Computed values

Fddd TiSi2(010) on P63mc CdSe(10-10) by r2SCAN+rVV10 => shortest nearest-neighbor distance across the interface 2.61 Å, interfacial dipole shift -0.42 eV
Pnnm CuSe2(101) on Fm-3m KCl(100) by r2SCAN+rVV10 => shortest nearest-neighbor distance across the interface 3.32 Å, interfacial dipole shift 0.49 eV
hexagonal NiSb(0001) deposited on hexagonal CdSe(11-20) by r2SCAN+rVV10 => shortest nearest-neighbor distance across the interface 2.39 Å, interfacial dipole shift -0.17 eV
SiO2(101) [I-42d] deposited on orthorhombic AlTaO4(010) by r2SCAN+rVV10 => shortest nearest-neighbor distance across the interface 1.65 Å
tetragonal Nb3Si(100) deposited on tetragonal WO3(001) by r2SCAN+rVV10 => shortest nearest-neighbor distance across the interface 2.05 Å, interfacial dipole shift -2.03 eV
hexagonal C(0001) deposited on tetragonal Ba2HfS4(001) by r2SCAN+rVV10 => shortest nearest-neighbor distance across the interface 3.33 Å, interfacial dipole shift -0.256 eV
monoclinic HfTe3(10-1) deposited on orthorhombic HfGeTe4(010) by r2SCAN+rVV10 => shortest nearest-neighbor distance across the interface 3.11 Å, interfacial dipole shift 0.23 eV
Pnnm PtO2(110) on Pn-3m SiC2N4(110) by r2SCAN+rVV10 => shortest nearest-neighbor distance across the interface 1.85 Å, interfacial dipole shift 0.557 eV